{"formula": "BaCu₂", "sg": "P6/mmm, No. 191", "xc": "MS-B86bl", "cell volume V [Å³]": 74.69, "number of atoms in the cell": 3}
{"formula": "Si₅C₄Sn", "sg": "P1, No. 1", "xc": "PBE", "unit cell volume [Å³]": 132.7, "number of formula units Z": 1}
{"formula": "Cu₂HgSnS₃Te", "sg": "Cm, No. 8", "xc": "HISS", "volume of the unit cell (16 atoms) [Å³]": 372.9}
{"formula": "Ra₂IBrF₂", "sg": "P4mm, No. 99", "xc": "r2SCAN+rVV10", "unit-cell volume (Z = 1) [Å³]": 173.9}